DFT results

Crystal  Symmetry  Case  Method  Remark  Result
V3BiO9  C222_1, #20  -  r²SCAN  -  maximum electronic contribution to the Pockels coefficient 0.25 pm/V
L12-ordered CuAu3(100) grown on tetragonal Cu2WS4(001)  -  -  r²SCAN+rVV10  -  shortest interatomic distance across the interface 2.31 angstrom; dipole-induced potential shift at the interface 0.433 eV
USc2Na3Se6  C2/m, #12  -  r²SCAN  -  principal component of the electric field gradient at the scandium site -0.10 ×10²¹ V/m²; η of the EFG at Sc 0.53; Sc NQCC (absolute value) 0.534 MHz; Sc NQR frequency ν_NQR (highest line) 0.111 MHz
InNiTlI6  P-1, #2  -  r²SCAN+U  -  total magnetic moment per atom 0.00 μB per atom
Pb6Bi2Po2S7  R-3m  -  r²SCAN+rVV10  -  mean Bader atomic volume of lead 24.5 Å3; mean Bader atomic volume of bismuth 26.1 Å3; mean Bader atomic volume of polonium 41.5 Å3; mean Bader atomic volume of sulfur 28.1 Å3
InCdSbTe  R3m, #160  electrons in the conduction band  r²SCAN with spin–orbit coupling  The undoped crystal's own electrons and holes change the coefficient by 10 μV/K or more up to 10¹⁸ per cm³ at 900 K, and the second set's often at heavier doping and lower temperature too. Those values hang on the gap, and on giving electrons and holes the same relaxation time. r2SCAN usually makes a gap too narrow. HSE06 gives these bands a gap of 0.55 eV  Seebeck coefficient α for a doping density of 1e+18/cm³ at 600 K -193 μV K⁻¹; Seebeck coefficient α for a doping density of 1e+19/cm³ at 600 K -80 μV K⁻¹
YTlO3  R-3, #148  -  r²SCAN  -  average volume per atom 14.5 Å³ per atom
Rh3VLa2As4  P-4m2, #115  -  r²SCAN  -  fractional change in magnetic moment per fractional change in volume 0.93; bulk modulus 128 GPa
2H-niobium diselenide  P6_3/mmc, #194  +4.5% [1-100] uniaxial strain  LDA  -  mean density of states in a window of roughly ±0.2 eV centred on E_F 0.978 states/eV per atom
Cu2InF6  Pnnm  -  r²SCAN+U  -  principal component of the electric field gradient at the copper site -9.37 ×10²¹ V/m²; η of the EFG at Cu 0.10; Cu NQCC (absolute value) 49.8 MHz; Cu NQR frequency ν_NQR (highest line) 25.0 MHz; principal component of the electric field gradient at the indium site 6.51 ×10²¹ V/m²; η of the EFG at In 0.28
RhNi3Y2As4  P-4m2, #115  -  r²SCAN  -  elastic tensor component C11 187 GPa; elastic tensor component C12 105 GPa; elastic tensor component C13 113 GPa; elastic tensor component C33 213 GPa; elastic tensor component C44 55.1 GPa; elastic tensor component C66 30.8 GPa
Nb5Si2  C2/c, #15  -  r²SCAN  -  total magnetic moment per atom 0.00 μB per atom
CdCu2GeTeS3  Cm, #8  temperature: 600, carriers: holes, doping: 19  phonons at Γ and the response to a field (r²SCAN+rVV10)  -  total (electronic + ionic) dielectric constant passed to AMSET 12.2; effective POP energy 27 meV
Ir5Co4Ta4  I4/m, #87  -  r²SCAN  -  N(E_F) including spin-orbit coupling 0.27 per eV per atom; atomization energy per atom with SOC 6.64 eV per atom
RbNaDy2O4  P63/mmc  -  PBEsol  4f moments left out  total magnetic moment per atom 0.00 μB per atom
Tl2K3Br5  C2/m, #12  -  r²SCAN+rVV10  -  formation energy from the elements -1.50 eV per atom
Gd4B4O11F2  C2/c  -  r²SCAN  -  isochoric specific heat capacity (298 K) 0.389 J/(g K)
Cr2Ni3O8  C222_1, #20  temperature: 300 K  r²SCAN+U  -  100 × F_cubic/F_harmonic at classical thermal displacements 17; percentage share of four-phonon interactions in the scattering of heat-conducting phonons 3; percent of lattice heat conduction due to interband phonon tunneling 4
Ag3NaC4N4S4  P1, #1  -  PBEsol  -  average volume per atom 18.2 Å³ per atom
NbHfLaO6  P-31c, #163  -  HSE06  -  calculated E_g^dir 5.39 eV; calculated fundamental gap including spin–orbit effects 5.38 eV; calculated lowest direct bandgap including spin-orbit interaction 5.38 eV
Bi2Si2O7  P-1  -  r²SCAN  -  average volume per atom 13.4 Å³ per atom
ZnRh5Mn4  P4/mmm, #123  -  r²SCAN  -  ρλ product along the least favorable axis 97.1 ×10⁻¹⁶ Ω m²
Ag2HgSnTeS3  Cm  -  GW (G₀W₀@HSE06)  -  calculated E_g^dir 0.92 eV; spectral weight of the quasiparticle peak at the VBM 0.76; quasiparticle residue at the bottom of the conduction band 0.79; calculated fundamental gap including spin–orbit effects 0.94 eV; calculated lowest direct bandgap including spin-orbit interaction 0.94 eV
HfPt7  I4/mmm  -  r²SCAN  metallic, and in good metals electrons carry most of the heat  K/μ 3.26; P-wave velocity V_P 4.18 km s⁻¹; transverse elastic wave velocity v_t 1.95 km s⁻¹; Debye-averaged speed of sound 2.19 km s⁻¹; characteristic Debye temperature Θ 261 K; theoretical minimum κ_L 0.72 W/mK